Calculated properties

orthorhombic V5CuC2 (Immm); PET-MAD-S 1.6 (machine-learned potential) (remark: without LO-TO splitting); maximum zone-center phonon frequency (no LO-TO splitting): 659 cm^-1
Na4UO5 (I4/m), +0.75% uniaxial strain along [001]; r2SCAN meta-GGA (remark: without LO-TO splitting); maximum zone-center phonon frequency (no LO-TO splitting): 677 cm^-1
BaSr3Si2 (Pmc21); r2SCAN meta-GGA (remark: without LO-TO splitting); maximum zone-center phonon frequency (no LO-TO splitting): 230 cm^-1
orthorhombic MnAlSi (Pnma); MACE-MPA-0 (machine-learned potential) (remark: without LO-TO splitting); maximum zone-center phonon frequency (no LO-TO splitting): 442 cm^-1
monoclinic Cs2Al2As2S (C2/m), pressure: 2 GPa; PET-OMat-S (machine-learned potential) (remark: without LO-TO splitting); maximum zone-center phonon frequency (no LO-TO splitting): 418 cm^-1
KAg3ZrSe4 (P-43m), +1.6% uniaxial strain along [110], other dimensions held; PET-OMat-S (machine-learned potential) (remark: without LO-TO splitting); maximum zone-center phonon frequency (no LO-TO splitting): 271 cm^-1
orthorhombic Mo2Ru3Cu2Rh (Amm2); PET-OMat-S (machine-learned potential) (remark: without LO-TO splitting); maximum zone-center phonon frequency (no LO-TO splitting): 243 cm^-1
monoclinic Ca2AuGa3 (Cm); MACE-MPA-0 (machine-learned potential) (remark: without LO-TO splitting); maximum zone-center phonon frequency (no LO-TO splitting): 172 cm^-1
monoclinic GaBi3Se3Te3 (Pm); r2SCAN+rVV10 (remark: without LO-TO splitting); maximum zone-center phonon frequency (no LO-TO splitting): 208 cm^-1
orthorhombic CsTlGeCl5Br (Imm2); HSE06 hybrid DFT (remark: without LO-TO splitting); maximum zone-center phonon frequency (no LO-TO splitting): 308 cm^-1
WTiS2Se2 (P-6m2), on the lattice of WNbS2Se2; optB88-vdW (remark: without LO-TO splitting); maximum zone-center phonon frequency (no LO-TO splitting): 400 cm^-1
Cu2GeS2Se (Imm2); GGA-PBEsol (remark: without LO-TO splitting); maximum zone-center phonon frequency (no LO-TO splitting): 377 cm^-1